Calculated properties

According to r2SCAN+U, IrCoYb2O6 [C2/m] has a unit cell volume (Z = 2) of 231.6 Å³ and a volume per atom of 11.58 Å³.
According to PET-MAD-S 1.6+D3(BJ) (machine-learned potential), Ca2RbCl5 [Immm] has a unit cell volume (Z = 2) of 425.2 Å³.